First-principles data

S1 Te1 Zn2 (space group P3m1, No. 156) was studied in Stillinger-Weber (force field), where its conventional cell volume (4 atoms) equals 97.12 Å³.
C1 N2 V3 (space group P-3m1, No. 164) was studied in PBE, where its volume of the unit cell (Z = 1) equals 53.02 Å³.